DFT results

Q: What does r2SCAN+DMFT at 600 K give for alpha-MnMoO$_4$ (double counting: following, bands: r2scan, kelvin: 600)?
A: The magnetic ions' share of the states at the poorer edge of the gap by DMFT, taken as 0 if there is no gap or a wide band sets it is 2 %.

Task: estimate the PBEsol+DMFT at 600 K with a fixed double counting result for Mg1 Mn2 [#194] (double counting: fixed, bands: pbesol, kelvin: 600).
Answer: magnetic ions' share of the states at the poorer edge of the gap by DMFT, taken as 0 if there is no gap or a wide band sets it 0.00 % and mean lasting moment of the Mn atoms by DMFT 3.19 μB

Q: What does r2SCAN+DMFT at 600 K give for ordered MnSb$_{0.5}$As$_{0.5}$ [#187] (double counting: following, bands: r2scan, kelvin: 600)?
A: The magnetic ions' share of the states at the poorer edge of the gap by DMFT, taken as 0 if there is no gap or a wide band sets it is 0.00 %.

Task: estimate the r2SCAN+DMFT at 600 K with a fixed double counting result for BaRh5P3 [Cmcm].
Answer: magnetic ions' share of the states at the poorer edge of the gap by DMFT, taken as 0 if there is no gap or a wide band sets it 0.00 %

Q: What does PBEsol+DMFT at 600 K with a fixed double counting give for ordered FeGe$_{0.75}$Si$_{0.25}$ [#146] (double counting: fixed, bands: pbesol, kelvin: 600)?
A: The magnetic ions' share of the states at the poorer edge of the gap by DMFT, taken as 0 if there is no gap or a wide band sets it is 0.00 %.

Task: estimate the PBEsol+DMFT at 600 K result for K5Ba3Nb4Mo4O24 [C2] (double counting: following, bands: pbesol, kelvin: 600).
Answer: magnetic ions' share of the states at the poorer edge of the gap by DMFT, taken as 0 if there is no gap or a wide band sets it 0.00 %

Task: estimate the PBEsol+DMFT at 600 K result for Ni4 O8 Y1 [#166] (double counting: following, bands: pbesol, kelvin: 600).
Answer: magnetic ions' share of the states at the poorer edge of the gap by DMFT, taken as 0 if there is no gap or a wide band sets it 0.00 %

Task: estimate the r2SCAN+DMFT at 600 K with no U on the anions result for Cu1 F4 Na2 [#14] (double counting: following, bands: r2scan, kelvin: 600).
Answer: magnetic ions' share of the states at the poorer edge of the gap by DMFT, taken as 0 if there is no gap or a wide band sets it 42 %

Task: estimate the r2SCAN+DMFT at 600 K with a fixed double counting result for Mn1 Pt2 Ti1 [#123].
Answer: magnetic ions' share of the states at the poorer edge of the gap by DMFT, taken as 0 if there is no gap or a wide band sets it 0.00 % and mean lasting moment of the Mn atoms by DMFT 2.73 μB

Q: What does r2SCAN+DMFT at 600 K with a fixed double counting give for C1 Fe2 Zn2 [#164] (double counting: fixed, bands: r2scan, kelvin: 600)?
A: The magnetic ions' share of the states at the poorer edge of the gap by DMFT, taken as 0 if there is no gap or a wide band sets it is 0.00 %.

Q: What does r2SCAN+DMFT at 600 K with a fixed double counting give for NbCoPd7 [Imm2] (double counting: fixed, bands: r2scan, kelvin: 600)?
A: The magnetic ions' share of the states at the poorer edge of the gap by DMFT, taken as 0 if there is no gap or a wide band sets it is 0.00 %.

Q: What does r2SCAN+DMFT at 600 K with a fixed double counting give for Mn1 Ni1 Si2 [#4] (double counting: fixed, kelvin: 600)?
A: The magnetic ions' share of the states at the poorer edge of the gap by DMFT, taken as 0 if there is no gap or a wide band sets it is 0.00 %.

Q: What does r2SCAN+DMFT at 600 K with a fixed double counting give for Fe2 Pt1 [#139] (double counting: fixed, kelvin: 600)?
A: The magnetic ions' share of the states at the poorer edge of the gap by DMFT, taken as 0 if there is no gap or a wide band sets it is 0.00 %.

Task: estimate the r2SCAN+DMFT at 600 K with a fixed double counting result for Ca1 Fe3 Ge6 La2 Ru3 [#119] (double counting: fixed, bands: r2scan, kelvin: 600).
Answer: magnetic ions' share of the states at the poorer edge of the gap by DMFT, taken as 0 if there is no gap or a wide band sets it 0.00 %

Q: What does r2SCAN+DMFT at 600 K with J = 0.45 eV and a fixed double counting give for Mn3 Ti3 V2 [#160] (j: 0.45, double counting: fixed, bands: r2scan, kelvin: 600)?
A: The magnetic ions' share of the states at the poorer edge of the gap by DMFT, taken as 0 if there is no gap or a wide band sets it is 0.00 %.

Q: What does PBEsol+DMFT at 600 K with J = 0.3 eV and a fixed double counting give for Co1 Ge1 Li1 V1 [#216] (j: 0.3, double counting: fixed, bands: pbesol, kelvin: 600)?
A: The magnetic ions' share of the states at the poorer edge of the gap by DMFT, taken as 0 if there is no gap or a wide band sets it is 0.00 %.

Q: What does PBEsol+DMFT at 600 K give for Ga-1212 (Sr$_2$YCu$_2$GaO$_7$)?
A: The magnetic ions' share of the states at the poorer edge of the gap by DMFT, taken as 0 if there is no gap or a wide band sets it is 67 %.

Task: estimate the PBEsol+DMFT at 600 K result for N2 Sr1 V1 [#129].
Answer: magnetic ions' share of the states at the poorer edge of the gap by DMFT, taken as 0 if there is no gap or a wide band sets it 0.00 %

Q: What does r2SCAN+DMFT at 600 K with a fixed double counting give for B2 Mn2 Sc1 [#139]?
A: The magnetic ions' share of the states at the poorer edge of the gap by DMFT, taken as 0 if there is no gap or a wide band sets it is 0.00 %.

Q: What does PBEsol+DMFT at 600 K with a fixed double counting give for Co1 Si1 Sr1 [#129] (double counting: fixed, bands: pbesol, kelvin: 600)?
A: The magnetic ions' share of the states at the poorer edge of the gap by DMFT, taken as 0 if there is no gap or a wide band sets it is 0.00 %.